formula; space group; method; r²SCAN energy gap without spin-orbit interaction [eV]; observed
SrMg3(CO3)4; R32; DFT (r2SCAN); 5.62; -
AgScP₂O₇; C2; DFT (r2SCAN); 3.59; -
K2(ClF4)(HF2); P-1; DFT (r2SCAN); 4.22; -
SrCaTi2O6; Cmcm; DFT (r2SCAN); 2.49; -
BaHfSe3; P-1; DFT (r2SCAN); 0.29; -
MgZr₄(PO₄)₆; Pc; DFT (r2SCAN); 5.16; -
Ba₂BiScO₆; Fm-3m; DFT (r2SCAN); 2.38; -
Al₄SiO₈; C2/m; DFT (r2SCAN); 5.53; Al4SiO8 (mullite, Pbam): band gap 7.7 eV (single crystal, electron energy loss)
Ba₃Bi₂O₆; I4/mmm; DFT (r2SCAN); 0.72; -
Mg₂C₃; C2/m; DFT (r2SCAN); 1.86; -
NaPb₂IO₆; Fm-3m; DFT (r2SCAN); 3.43; -
Cs2LaTa6O3Br15; P-31c; DFT (r2SCAN); 1.47; -
C₁₂H₈O₁₄Sr₂; P-1; DFT (r2SCAN); 2.90; -
K₃CaCd₂F₉; P-3m1; DFT (r2SCAN); 4.90; -
Mg2GeSe4; Pnma; DFT (r2SCAN); 1.87; band gap 2.02 eV (orthorhombic, single crystal)
Ba2Ag2SbAs; P-6m2; DFT (r2SCAN); 0.16; -
CaMg₃Br₈; R-3m; DFT (r2SCAN); 4.97; -
C₁₄H₁₄CdN₆O₃S₂; C2/c; DFT (r2SCAN); 3.16; -
TlCdAlF₆; Imma; DFT (r2SCAN); 5.13; -
C10H10Br2N6O2Zn; P21/m; DFT (r2SCAN); 2.38; -
TlLuBeF6; P21/m; DFT (r2SCAN); 5.87; -
C₁₅H₁₃N₃OS₂; P-1; DFT (r2SCAN); 3.29; -
Na₂Pd(SeO₄)₂; P-1; DFT (r2SCAN); 2.10; -
Sr₃SbAs; P2₁/c; DFT (r2SCAN); 0.97; -
RbNaZrO3; C2/c; DFT (r2SCAN); 4.47; -
BaZn2Ti2O7; Imm2; DFT (r2SCAN); 2.82; -
Rb5InI6; C2/m; DFT (r2SCAN); 3.75; -
CrO2Cl2; P21; DFT (r2SCAN); 2.46; -
NaMg₂(SO₃)₂(OH)·H₂O; P-1; DFT (r2SCAN); 5.41; -